At the DFT (r2SCAN) level, MnAgAl2 (P4/mmm) (remark: metallic, and in good metals electrons carry most of the heat) shows a bulk over shear modulus of 1.75, a longitudinal sound speed of 5.59 km/s, a transverse sound speed of 3.19 km/s, a mean sound speed of 3.54 km/s, a Debye temperature of 428 K and a minimum lattice thermal conductivity of 1.1 W/(m K).
According to DFT (r2SCAN), Ti8Sn2Bi (C2/m) (remark: metallic, and in good metals electrons carry most of the heat) has a bulk over shear modulus of 2.17, a longitudinal sound speed of 4.99 km/s, a transverse sound speed of 2.67 km/s, a mean sound speed of 2.98 km/s, a Debye temperature of 334 K and a minimum lattice thermal conductivity of 0.82 W/(m K).
According to r²SCAN+rVV10, Sc4SnTe3 (I4/mmm) (remark: metallic, and in good metals electrons carry most of the heat) has a bulk over shear modulus of 1.71, a longitudinal sound speed of 4.66 km/s, a transverse sound speed of 2.67 km/s, a mean sound speed of 2.96 km/s, a Debye temperature of 301 K and a minimum lattice thermal conductivity of 0.65 W/(m K).
According to DFT (r2SCAN), Hf3CoIrCuAl3 (P-6) (remark: metallic, and in good metals electrons carry most of the heat) has a bulk over shear modulus of 1.84, a longitudinal sound speed of 5.07 km/s, a transverse sound speed of 2.84 km/s, a mean sound speed of 3.17 km/s, a Debye temperature of 373 K and a minimum lattice thermal conductivity of 0.94 W/(m K).
At the DFT (r2SCAN) level, AgInF4 (P21/c) shows a bulk over shear modulus of 2.77, a longitudinal sound speed of 3.65 km/s, a transverse sound speed of 1.80 km/s, a mean sound speed of 2.02 km/s, a Debye temperature of 246 K and a minimum lattice thermal conductivity of 0.67 W/(m K).
At the r²SCAN+rVV10 level, C11H11N3O2S (P-1) shows a bulk over shear modulus of 2.90, a longitudinal sound speed of 3.43 km/s, a transverse sound speed of 1.67 km/s, a mean sound speed of 1.88 km/s, a Debye temperature of 263 K and a minimum lattice thermal conductivity of 0.83 W/(m K).
At the DFT (r2SCAN) level, ScMn6Si6 (P6/mmm) (remark: metallic, and in good metals electrons carry most of the heat) shows a bulk over shear modulus of 1.28, a longitudinal sound speed of 7.89 km/s, a transverse sound speed of 4.88 km/s, a mean sound speed of 5.38 km/s, a Debye temperature of 682 K and a minimum lattice thermal conductivity of 1.8 W/(m K).
According to DFT (r2SCAN), HoCoSi (Pnma) (remark: metallic, and in good metals electrons carry most of the heat) has a bulk over shear modulus of 1.60, a longitudinal sound speed of 4.67 km/s, a transverse sound speed of 2.73 km/s, a mean sound speed of 3.03 km/s, a Debye temperature of 355 K and a minimum lattice thermal conductivity of 0.87 W/(m K).
At the DFT (r2SCAN) level, TiIrO4 (Cmmm) (remark: metallic, and in good metals electrons carry most of the heat) shows a bulk over shear modulus of 2.50, a longitudinal sound speed of 7.13 km/s, a transverse sound speed of 3.64 km/s, a mean sound speed of 4.08 km/s, a Debye temperature of 553 K and a minimum lattice thermal conductivity of 1.7 W/(m K).
According to DFT (r2SCAN), CsBeH3 (C2/m) has a bulk over shear modulus of 2.07, a longitudinal sound speed of 2.77 km/s, a transverse sound speed of 1.50 km/s, a mean sound speed of 1.68 km/s, a Debye temperature of 195 K and a minimum lattice thermal conductivity of 0.49 W/(m K).
According to DFT (r2SCAN), Pd5BiTe (P4/mmm) (remark: metallic, and in good metals electrons carry most of the heat) has a bulk over shear modulus of 6.52, a longitudinal sound speed of 3.67 km/s, a transverse sound speed of 1.31 km/s, a mean sound speed of 1.49 km/s, a Debye temperature of 168 K and a minimum lattice thermal conductivity of 0.50 W/(m K).
At the DFT (r2SCAN) level, Ti2TaGe2 (P4/mbm) (remark: metallic, and in good metals electrons carry most of the heat) shows a bulk over shear modulus of 1.67, a longitudinal sound speed of 5.79 km/s, a transverse sound speed of 3.34 km/s, a mean sound speed of 3.71 km/s, a Debye temperature of 438 K and a minimum lattice thermal conductivity of 1.1 W/(m K).
According to DFT (r2SCAN), K4BaU3O12 (Im-3m) has a bulk over shear modulus of 2.89, a longitudinal sound speed of 5.01 km/s, a transverse sound speed of 2.44 km/s, a mean sound speed of 2.74 km/s, a Debye temperature of 316 K and a minimum lattice thermal conductivity of 0.83 W/(m K).
At the r²SCAN+rVV10 level, CuVO4 (Imma) shows a bulk over shear modulus of 2.15, a longitudinal sound speed of 6.08 km/s, a transverse sound speed of 3.26 km/s, a mean sound speed of 3.64 km/s, a Debye temperature of 493 K and a minimum lattice thermal conductivity of 1.5 W/(m K).
At the DFT (r2SCAN) level, Ca2PtGa6 (P-3m1) (remark: metallic, and in good metals electrons carry most of the heat) shows a bulk over shear modulus of 2.59, a longitudinal sound speed of 4.10 km/s, a transverse sound speed of 2.07 km/s, a mean sound speed of 2.32 km/s, a Debye temperature of 260 K and a minimum lattice thermal conductivity of 0.65 W/(m K).
According to DFT (r2SCAN), palladium diphosphide (PdP2) (Pa-3) has a bulk over shear modulus of 1.54, a longitudinal sound speed of 6.93 km/s, a transverse sound speed of 4.09 km/s, a mean sound speed of 4.53 km/s, a Debye temperature of 538 K and a minimum lattice thermal conductivity of 1.3 W/(m K).
At the r²SCAN+rVV10 level, CaGa2Sb2 (R-3m) (remark: metallic, and in good metals electrons carry most of the heat) shows a bulk over shear modulus of 1.62, a longitudinal sound speed of 4.24 km/s, a transverse sound speed of 2.47 km/s, a mean sound speed of 2.74 km/s, a Debye temperature of 270 K and a minimum lattice thermal conductivity of 0.56 W/(m K).
According to DFT (r2SCAN), MnGeO (Pmn21) (remark: metallic, and in good metals electrons carry most of the heat) has a bulk over shear modulus of 1.82, a longitudinal sound speed of 5.25 km/s, a transverse sound speed of 2.96 km/s, a mean sound speed of 3.29 km/s, a Debye temperature of 410 K and a minimum lattice thermal conductivity of 1.1 W/(m K).
At the DFT (r2SCAN) level, strontium metaphosphate (SrP2O6) (P21/c) shows a bulk over shear modulus of 1.60, a longitudinal sound speed of 5.27 km/s, a transverse sound speed of 3.08 km/s, a mean sound speed of 3.41 km/s, a Debye temperature of 423 K and a minimum lattice thermal conductivity of 1.1 W/(m K).
At the DFT (r2SCAN) level, Ta4ZnAlC2 (P-6m2) (remark: metallic, and in good metals electrons carry most of the heat) shows a bulk over shear modulus of 1.77, a longitudinal sound speed of 5.35 km/s, a transverse sound speed of 3.04 km/s, a mean sound speed of 3.38 km/s, a Debye temperature of 415 K and a minimum lattice thermal conductivity of 1.1 W/(m K).
At the DFT (r2SCAN) level, Ca2MgO3 (P-3m1) shows a bulk over shear modulus of 1.55, a longitudinal sound speed of 8.34 km/s, a transverse sound speed of 4.91 km/s, a mean sound speed of 5.44 km/s, a Debye temperature of 703 K and a minimum lattice thermal conductivity of 1.9 W/(m K).
At the DFT (r2SCAN) level, YPdP (P63/mmc) (remark: metallic, and in good metals electrons carry most of the heat) shows a bulk over shear modulus of 2.46, a longitudinal sound speed of 5.32 km/s, a transverse sound speed of 2.73 km/s, a mean sound speed of 3.06 km/s, a Debye temperature of 343 K and a minimum lattice thermal conductivity of 0.85 W/(m K).
At the DFT (r2SCAN) level, Hf3CoRh2 (P4/mmm) (remark: metallic, and in good metals electrons carry most of the heat) shows a bulk over shear modulus of 3.09, a longitudinal sound speed of 4.38 km/s, a transverse sound speed of 2.08 km/s, a mean sound speed of 2.34 km/s, a Debye temperature of 272 K and a minimum lattice thermal conductivity of 0.72 W/(m K).
At the DFT (r2SCAN) level, Na2TeO3 (P21/c) shows a bulk over shear modulus of 1.55, a longitudinal sound speed of 4.19 km/s, a transverse sound speed of 2.47 km/s, a mean sound speed of 2.74 km/s, a Debye temperature of 335 K and a minimum lattice thermal conductivity of 0.86 W/(m K).
According to DFT (r2SCAN), CuMoO3F2 (P21/m) has a bulk over shear modulus of 1.84, a longitudinal sound speed of 5.39 km/s, a transverse sound speed of 3.03 km/s, a mean sound speed of 3.37 km/s, a Debye temperature of 430 K and a minimum lattice thermal conductivity of 1.2 W/(m K).
At the r²SCAN+U level, Ag2FeO4 (Fddd) shows a bulk over shear modulus of 3.59, a longitudinal sound speed of 4.47 km/s, a transverse sound speed of 2.01 km/s, a mean sound speed of 2.27 km/s, a Debye temperature of 286 K and a minimum lattice thermal conductivity of 0.85 W/(m K).
According to DFT (r2SCAN), AuGaS2 (R-3m) has a bulk over shear modulus of 3.30, a longitudinal sound speed of 4.11 km/s, a transverse sound speed of 1.91 km/s, a mean sound speed of 2.15 km/s, a Debye temperature of 235 K and a minimum lattice thermal conductivity of 0.60 W/(m K).
At the DFT (r2SCAN) level, Ca2MgZn9 (R-3m) (remark: metallic, and in good metals electrons carry most of the heat) shows a bulk over shear modulus of 2.69, a longitudinal sound speed of 4.20 km/s, a transverse sound speed of 2.10 km/s, a mean sound speed of 2.35 km/s, a Debye temperature of 269 K and a minimum lattice thermal conductivity of 0.69 W/(m K).
According to DFT (r2SCAN), V5WSi2 (P-4m2) (remark: metallic, and in good metals electrons carry most of the heat) has a bulk over shear modulus of 2.05, a longitudinal sound speed of 6.85 km/s, a transverse sound speed of 3.73 km/s, a mean sound speed of 4.16 km/s, a Debye temperature of 524 K and a minimum lattice thermal conductivity of 1.4 W/(m K).
At the DFT (r2SCAN) level, YFe3Co2 (P6/mmm) (remark: metallic, and in good metals electrons carry most of the heat) shows a bulk over shear modulus of 2.14, a longitudinal sound speed of 5.59 km/s, a transverse sound speed of 3.00 km/s, a mean sound speed of 3.35 km/s, a Debye temperature of 409 K and a minimum lattice thermal conductivity of 1.1 W/(m K).
At the DFT (r2SCAN) level, ZrPdAgIn (F-43m) (remark: metallic, and in good metals electrons carry most of the heat) shows a bulk over shear modulus of 4.23, a longitudinal sound speed of 4.32 km/s, a transverse sound speed of 1.83 km/s, a mean sound speed of 2.07 km/s, a Debye temperature of 233 K and a minimum lattice thermal conductivity of 0.64 W/(m K).
According to r²SCAN+rVV10, Ba2Hf3S8 (C2/m) has a bulk over shear modulus of 3.45, a longitudinal sound speed of 3.88 km/s, a transverse sound speed of 1.78 km/s, a mean sound speed of 2.00 km/s, a Debye temperature of 199 K and a minimum lattice thermal conductivity of 0.46 W/(m K).